r2SCAN+rVV10 predicts that HgZnSe2 (P-4m2) has a S_vib at 50 K of 36.8 J/(mol K), a S_vib at 100 K of 77.6 J/(mol K), a S_vib at 200 K of 135.6 J/(mol K), a S_vib at 298 K of 172.8 J/(mol K), a S_vib at 600 K of 241.2 J/(mol K) and a S_vib at 1000 K of 292.0 J/(mol K). r2SCAN+U predicts that fresnoite-type Rb2V3O8 has a S_vib at 50 K of 48 J/(mol K), a S_vib at 100 K of 118 J/(mol K), a S_vib at 200 K of 237 J/(mol K), a S_vib at 298 K of 326 J/(mol K), a S_vib at 600 K of 517 J/(mol K) and a S_vib at 1000 K of 673 J/(mol K). DFT (r2SCAN) predicts that Ba2Zr7O16 (R-3) has a S_vib at 50 K of 25 J/(mol K), a S_vib at 100 K of 108 J/(mol K), a S_vib at 200 K of 308 J/(mol K), a S_vib at 298 K of 485 J/(mol K), a S_vib at 600 K of 865 J/(mol K) and a S_vib at 1000 K of 1170 J/(mol K). r2SCAN+U+rVV10 gives MnS2O6F2 (P-3) a S_vib at 50 K of 28 J/(mol K), a S_vib at 100 K of 77 J/(mol K), a S_vib at 200 K of 160 J/(mol K), a S_vib at 298 K of 224 J/(mol K), a S_vib at 600 K of 371 J/(mol K) and a S_vib at 1000 K of 497 J/(mol K). r2SCAN+rVV10 gives sodium hexachlorohafnate (Na2HfCl6) (R-3, no. 148) a S_vib at 50 K of 46.8 J/(mol K), a S_vib at 100 K of 120.6 J/(mol K), a S_vib at 200 K of 240.3 J/(mol K), a S_vib at 298 K of 322.2 J/(mol K), a S_vib at 600 K of 473.4 J/(mol K) and a S_vib at 1000 K of 587.7 J/(mol K). DFT (r2SCAN) gives Mo2C (Pnnm) a S_vib at 50 K of 3.0 J/(mol K), a S_vib at 100 K of 16.5 J/(mol K), a S_vib at 200 K of 43.8 J/(mol K), a S_vib at 298 K of 65.4 J/(mol K), a S_vib at 600 K of 111.0 J/(mol K) and a S_vib at 1000 K of 147.6 J/(mol K). Experimentally, Mo2C (phase not stated) has a standard entropy of 65.82 J/(mol K) (298.15 K). r2SCAN+rVV10 predicts that ethylene glycol (C2H6O2) has a S_vib at 50 K of 11 J/(mol K), a S_vib at 100 K of 32 J/(mol K), a S_vib at 200 K of 68 J/(mol K), a S_vib at 298 K of 96 J/(mol K), a S_vib at 600 K of 174 J/(mol K) and a S_vib at 1000 K of 257 J/(mol K). DFT (r2SCAN) predicts that CaPd2P2 (I4/mmm) has a S_vib at 50 K of 19.0 J/(mol K), a S_vib at 100 K of 57.5 J/(mol K), a S_vib at 200 K of 121.5 J/(mol K), a S_vib at 298 K of 166.0 J/(mol K), a S_vib at 600 K of 249.5 J/(mol K) and a S_vib at 1000 K of 312.0 J/(mol K). r2SCAN+U predicts that yavapaiite (potassium iron(III) sulfate) (KFe(SO4)2) has a S_vib at 50 K of 24 J/(mol K), a S_vib at 100 K of 72 J/(mol K), a S_vib at 200 K of 160 J/(mol K), a S_vib at 298 K of 230 J/(mol K), a S_vib at 600 K of 391 J/(mol K) and a S_vib at 1000 K of 529 J/(mol K). DFT (r2SCAN) gives YNiPb (Pnma, no. 62) a S_vib at 50 K of 18.3 J/(mol K), a S_vib at 100 K of 50.4 J/(mol K), a S_vib at 200 K of 95.4 J/(mol K), a S_vib at 298 K of 123.9 J/(mol K), a S_vib at 600 K of 175.5 J/(mol K) and a S_vib at 1000 K of 213.6 J/(mol K). DFT (r2SCAN) predicts that EuGe3 (P63/mmc) has a S_vib at 50 K of 27.2 J/(mol K), a S_vib at 100 K of 72.0 J/(mol K), a S_vib at 200 K of 132.4 J/(mol K), a S_vib at 298 K of 170.8 J/(mol K), a S_vib at 600 K of 239.2 J/(mol K) and a S_vib at 1000 K of 290.0 J/(mol K). r2SCAN+rVV10 gives ZnCr2Te4 (Fd-3m) a S_vib at 50 K of 32.9 J/(mol K), a S_vib at 100 K of 96.6 J/(mol K), a S_vib at 200 K of 194.6 J/(mol K), a S_vib at 298 K of 259.0 J/(mol K), a S_vib at 600 K of 378.0 J/(mol K) and a S_vib at 1000 K of 466.9 J/(mol K). DFT (r2SCAN) gives rocksalt scandium nitride (ScN) a S_vib at 50 K of 0.4 J/(mol K), a S_vib at 100 K of 3.8 J/(mol K), a S_vib at 200 K of 17.0 J/(mol K), a S_vib at 298 K of 30.2 J/(mol K), a S_vib at 600 K of 60.0 J/(mol K) and a S_vib at 1000 K of 84.2 J/(mol K). Measurements on it find a standard entropy of 29.7 J/(mol K) (cubic, 298 K). DFT (r2SCAN) gives DyNiP (P63/mmc) a S_vib at 50 K of 8.4 J/(mol K), a S_vib at 100 K of 30.0 J/(mol K), a S_vib at 200 K of 67.2 J/(mol K), a S_vib at 298 K of 93.6 J/(mol K), a S_vib at 600 K of 143.4 J/(mol K) and a S_vib at 1000 K of 180.9 J/(mol K). DFT (r2SCAN) predicts that MoAl5 (P6322, no. 182) has a S_vib at 50 K of 3.6 J/(mol K), a S_vib at 100 K of 25.2 J/(mol K), a S_vib at 200 K of 84.6 J/(mol K), a S_vib at 298 K of 132.6 J/(mol K), a S_vib at 600 K of 229.8 J/(mol K) and a S_vib at 1000 K of 304.8 J/(mol K). DFT (r2SCAN) predicts that YGeF7 (P21/c, no. 14) has a S_vib at 50 K of 12.6 J/(mol K), a S_vib at 100 K of 49.5 J/(mol K), a S_vib at 200 K of 130.5 J/(mol K), a S_vib at 298 K of 197.1 J/(mol K), a S_vib at 600 K of 335.7 J/(mol K) and a S_vib at 1000 K of 446.4 J/(mol K). DFT (r2SCAN) gives ZnAlAsS (R3m, no. 160) a S_vib at 50 K of 10.8 J/(mol K), a S_vib at 100 K of 34.8 J/(mol K), a S_vib at 200 K of 79.6 J/(mol K), a S_vib at 298 K of 113.2 J/(mol K), a S_vib at 600 K of 178.8 J/(mol K) and a S_vib at 1000 K of 228.8 J/(mol K). DFT (r2SCAN) predicts that NaAlSe2 (I4/mcm) has a S_vib at 50 K of 22.0 J/(mol K), a S_vib at 100 K of 57.2 J/(mol K), a S_vib at 200 K of 109.6 J/(mol K), a S_vib at 298 K of 145.6 J/(mol K), a S_vib at 600 K of 212.4 J/(mol K) and a S_vib at 1000 K of 262.8 J/(mol K). DFT (r2SCAN) predicts that technetium dioxide (TcO2) (P21/c, no. 14) has a S_vib at 50 K of 1.5 J/(mol K), a S_vib at 100 K of 8.1 J/(mol K), a S_vib at 200 K of 27.9 J/(mol K), a S_vib at 298 K of 46.8 J/(mol K), a S_vib at 600 K of 90.3 J/(mol K) and a S_vib at 1000 K of 126.3 J/(mol K). r2SCAN+rVV10 predicts that BaSn2Te3 (P-3m1, no. 164) has a S_vib at 50 K of 69.0 J/(mol K), a S_vib at 100 K of 151.8 J/(mol K), a S_vib at 200 K of 249.6 J/(mol K), a S_vib at 298 K of 308.4 J/(mol K), a S_vib at 600 K of 412.2 J/(mol K) and a S_vib at 1000 K of 488.4 J/(mol K). DFT (r2SCAN) predicts that Na2SrP4O12 (P4/nbm, no. 125) has a S_vib at 50 K of 23 J/(mol K), a S_vib at 100 K of 86 J/(mol K), a S_vib at 200 K of 217 J/(mol K), a S_vib at 298 K of 329 J/(mol K), a S_vib at 600 K of 583 J/(mol K) and a S_vib at 1000 K of 802 J/(mol K). r2SCAN+U gives spiroffite (Mn2Te3O8) a S_vib at 50 K of 31 J/(mol K), a S_vib at 100 K of 94 J/(mol K), a S_vib at 200 K of 211 J/(mol K), a S_vib at 298 K of 304 J/(mol K), a S_vib at 600 K of 502 J/(mol K) and a S_vib at 1000 K of 660 J/(mol K). DFT (r2SCAN) gives MnGa (R-3m, no. 166) a S_vib at 50 K of 6.2 J/(mol K), a S_vib at 100 K of 21.8 J/(mol K), a S_vib at 200 K of 48.6 J/(mol K), a S_vib at 298 K of 66.8 J/(mol K), a S_vib at 600 K of 100.8 J/(mol K) and a S_vib at 1000 K of 126.0 J/(mol K). DFT (r2SCAN) predicts that Hf7TiO16 (P1, no. 1) has a S_vib at 50 K of 29 J/(mol K), a S_vib at 100 K of 108 J/(mol K), a S_vib at 200 K of 288 J/(mol K), a S_vib at 298 K of 449 J/(mol K), a S_vib at 600 K of 804 J/(mol K) and a S_vib at 1000 K of 1094 J/(mol K).